Simulation summary

Boltzmann equation in r2SCAN predicts that Cs2RbSrSiS4Br (P21/c) (temperature: 300) has a κl,avg at T = 300 K (r²SCAN) of 0.30 W/m·K, a lattice thermal conductivity along the least conductive direction at 300 K (BTE, r2SCAN) of 0.21 W/m·K, a r2SCAN Boltzmann-transport lattice thermal conductivity anisotropy (highest/lowest direction) at 300 K of 1.71, a mean relative phonon linewidth at 300 K (BTE, r2SCAN) of 5.21 % and a wave-like tunneling fraction of the lattice thermal conductivity at 300 K from the Boltzmann transport equation with r2SCAN of 51.23 %.